Hf$_2$MnTe$_4$ in C2/m, #12
functional: PBEsol+DMFT
largest lasting moment of a d shell in the paramagnet: 3.861 μB
largest instantaneous moment of a d shell: 3.932 μB

FeCo$_4$Ni$_7$ in P4/mmm, #123
functional: DFT (r2SCAN)
formation energy: -0.04 eV/atom